Simulation summary

1. Y5AlSe4 (space group I4/m, #87): the RPA on formation and cohesion (on r2SCAN's orbitals) E_coh (RPA) 5.12 eV/atom, RPA-calculated E_form -1.71 eV/atom
2. Rh(NO2)3 (space group R-3, #148): the RPA on formation and cohesion (on r2SCAN's orbitals) E_coh (RPA) 3.63 eV/atom, RPA-calculated E_form -0.16 eV/atom
3. BaRh2Si2 (space group P21/c): the RPA on formation and cohesion (on r2SCAN's orbitals) E_coh (RPA) 5.24 eV/atom, RPA-calculated E_form -0.83 eV/atom